{"formula": "La2Sc4Ge3O2", "sg": "I4/mmm", "xc": "r²SCAN", "electrons per atom (filled shells, Ge 4s)": 1.4, "band centre from the Fermi level (filled shells, Ge 4s) [eV]": -8.40, "electrons per atom (filled shells, Ge 4p)": 3.3, "band centre from the Fermi level (filled shells, Ge 4p) [eV]": -2.07, "electrons per atom (filled shells, O 2p)": 4.9, "band centre from the Fermi level (filled shells, O 2p) [eV]": -5.78}
{"formula": "CaNiPt3O8", "sg": "R-3m", "case": "at 600 K", "xc": "r²SCAN+U", "lattice thermal conductivity [W/(m K)]": 9.9, "isotopically pure lattice thermal conductivity [W/(m K)]": 10, "lattice thermal conductivity in 100 nm grains [W/(m K)]": 6.4, "lattice thermal diffusivity [mm²/s]": 3.6, "isochoric heat capacity [MJ/(m³ K)]": 2.77, "heat capacity weighted anharmonic linewidth percent of frequency": 2.3}